Computed values

Compound & Symmetry & System & Theory & Remark & Result \\
\hline
Si3C & P-4m2 & - & r2SCAN meta-GGA & - & ε″ (interband, 0.5 eV) 7.4; ε″ (interband, 0.75 eV) 3.9; ε″ (interband, 1 eV) 3.0; ε″ (interband, 1.25 eV) 2.8; ε″ (interband, 1.5 eV) 2.8; ε″ (interband, 2 eV) 2.5 \\
tetragonal WMo2Ru2 & I4mm, no. 107 & - & r2SCAN meta-GGA & - & density of electronic states g(E) within roughly 0.2 eV on either side of the Fermi level 0.888 states/eV per atom \\
monoclinic CaAg2PbCl8 & P2/m, no. 10 & - & r2SCAN+rVV10 & - & magnetization 0.019 T; electron spin polarisation at εF -32 % \\
orthorhombic TaNiRuPt & Pmmm, no. 47 & - & r2SCAN meta-GGA & - & ε″ (interband, 0.5 eV) 27; ε″ (interband, 0.75 eV) 29; ε″ (interband, 1 eV) 28; ε″ (interband, 1.25 eV) 35; ε″ (interband, 1.5 eV) 37; ε″ (interband, 2 eV) 42 \\
tetragonal HfTaSb & I4/mmm, no. 139 & - & r2SCAN meta-GGA & - & shear modulus G 41.6 GPa; Young's modulus of elasticity 114 GPa; Poisson coefficient 0.37; volumetric mass density 12.8 g/cm^3; K 139 GPa; universal elastic anisotropy (AU) 6.0 \\
tetragonal Au2Ga3Al & P-4m2, no. 115 & - & r2SCAN meta-GGA & - & mean Bader charge on gold atoms -1.74 e; mean Bader charge on gallium atoms 0.54 e; mean Bader charge on aluminum atoms 1.87 e \\
amorphous Si oxynitride with 42% N & - & - & r2SCAN+rVV10 & a learned potential made the glass; the cells have voids & specific mass 2.54 g/cm^3 \\
amorphous N57.14Si42.86 & - & Si-site vanadium, mean of the individual site values & HSE06 hybrid DFT & this method failed its lab check in oxides; a learned potential made the glass & charge-state transition level (1+/0) referenced to the VBM 0.79 eV; donor ionization energy (1+/0) 3.42 eV; acceptor ionization energy (0/1-) 2.09 eV; charge-state transition level (0/1-) under the CBM 2.12 eV \\
rhombohedral Hf2Mn3Ge & R-3m, no. 166 & - & r2SCAN meta-GGA & - & ratio of absorption cross-section to particle volume for a small sphere suspended in water at wavelengths of 400 to 700 nm 15 μm²/μm³; ratio of absorption cross-section to particle volume for a small sphere suspended in water at wavelengths of 700 to 1350 nm 4.6 μm²/μm³ \\
trigonal LaMnAsO6 & P312, no. 149 & constrained to the LaMnSbO6 lattice & HSE06 hybrid DFT & - & lowest ω_opt(Γ) (< 0 if imaginary) 99.47 1/cm \\
monoclinic Zn3Mo2O9 & P21/m, no. 11 & holes & r2SCAN + SOC & - & Seebeck coefficient at 600 K and a carrier concentration of 1e+18 cm⁻³ 704 μV K⁻¹; Seebeck coefficient at 600 K and a carrier concentration of 1e+19 cm⁻³ 506 μV K⁻¹; Seebeck coefficient at 600 K and a carrier concentration of 1e+20 cm⁻³ 308 μV K⁻¹; Seebeck coefficient at 600 K and a carrier concentration of 1e+21 cm⁻³ 118 μV K⁻¹ \\
rhombohedral Ba2NF(10-14) covered by tetragonal InGaAs2(100) [zincblende (110)] & - & - & r2SCAN+rVV10 & - & work of interfacial separation 0.84 J/m^2; closest atomic contact across the interface 2.17 Å; interface dipole Δ 2.53 eV \\
rhombohedral BaP2TeO8 & R32, no. 155 & - & r2SCAN meta-GGA & - & energy separation between the two highest valence bands 0.50 eV \\
YMnGa2 & Cmcm & - & r2SCAN meta-GGA & - & main component Vzz of the EFG tensor at Ga 5.69 ×10²¹ V/m²; ηQ(Ga) 0.25; Ga quadrupolar coupling magnitude 23.5 MHz; frequency of the uppermost Ga NQR line 11.9 MHz \\
rhombohedral PbGeF6 & R-3, no. 148 & - & r2SCAN meta-GGA & - & hull distance 20 meV/atom; cohesion energy 4.16 eV atom⁻¹; volumetric mass density 5.53 g/cm^3; formation energy with SOC -2.615 eV atom⁻¹ \\
(10-10) trigonal Ba9Sn3N2 surface & P-3m1, no. 164 & terminated by a half-occupied layer of BaSn, with 2 Ba beneath & r2SCAN meta-GGA & - & mean of the two principal surface stresses (tension positive) 0.3 N/m \\